Simulation summary

compound  space group  theory  remark  result
Al3Ga2PAs4  Imm2, orthorhombic  r2SCAN+SOC  -  volume of the conventional unit cell 446.5 Å³; number of formula units Z 2
MnNi7  P-6m2, hexagonal  PBEsol  -  volume of the conventional unit cell 84.97 Å³; number of formula units Z 1
HfTi3O8  Pm, monoclinic  PBEsol  -  volume of the conventional unit cell (12 atoms) 209.9 Å³
ScMn2SbO6  Fm-3m  PBE  not the ground state  volume of the conventional unit cell 507.7 Å³; number of atoms in the cell 40
Ta6W5Co  Immm  EAM (force field)  -  volume of the conventional unit cell (Z = 2) 396.4 Å³
TiRuNi2Si8  Cmmm  PET-OMat-S (machine-learned potential)  -  volume of the conventional unit cell 347.4 Å³; number of atoms in the cell 24
Ga5AsSb4  Cm, monoclinic  LDA  -  volume of the conventional unit cell 532.3 Å³; number of formula units Z 2; volume per atom 26.61 Å³
TiWInC  P63mc  r2SCAN  -  volume of the conventional unit cell 116.7 Å³; number of formula units Z 2
C2O3F6  P-1, triclinic  r2SCAN+rVV10  -  volume of the conventional unit cell (22 atoms) 254.1 Å³
CdZn3Te4  R3m, rhombohedral  LDA  -  volume of the conventional unit cell (hexagonal axes, 24 atoms) 691.9 Å³
Li4In7AlGe4Sb4  P2, monoclinic  r2SCAN+rVV10  -  volume of the conventional unit cell 515.0 Å³; number of formula units Z 1; volume per atom 25.75 Å³
LaNi2Sn2  P4/nmm, tetragonal  PBE  -  volume of the conventional unit cell (Z = 2) 205.9 Å³
Cu2Al  Fm-3m, cubic  r2SCAN-L  -  volume of the conventional unit cell 180.6 Å³; number of atoms in the cell 12
FrInTe2  P63/mmc, hexagonal  HSE06  -  volume of the conventional unit cell 307.7 Å³; number of atoms in the cell 8
Cu2Sb-type MnAlGe  P4/nmm, tetragonal  revTPSS  -  volume of the conventional unit cell (6 atoms) 86.58 Å³
YZrPt4Al2  P-6m2, hexagonal  r2SCAN  -  volume of the conventional unit cell (8 atoms) 143.3 Å³
LiYNiSi  F-43m, cubic  r2SCAN  -  volume of the conventional unit cell (Z = 4) 239.2 Å³
Al4O5  P21, monoclinic  r2SCAN  -  volume of the conventional unit cell 351.7 Å³; number of formula units Z 4
CoNiAl2  Fm-3m, cubic  HSE06  -  volume of the conventional unit cell (16 atoms) 190.5 Å³
Sr3PdGa3  C2/m, monoclinic  r2SCAN  -  volume of the conventional unit cell (28 atoms) 771.4 Å³
MnPdGe2  Pmc21, orthorhombic  r2SCAN  -  volume of the conventional unit cell (Z = 2) 126.1 Å³
EuCuSCl  P4/nmm  PBEsol  -  volume of the conventional unit cell (8 atoms) 152.1 Å³
La4CuGe3  Pmm2, orthorhombic  r2SCAN  -  volume of the conventional unit cell (8 atoms) 214.9 Å³; volume per atom 26.86 Å³
CsK2CrO4  I-42m  r2SCAN+U  -  volume of the conventional unit cell (16 atoms) 315.5 Å³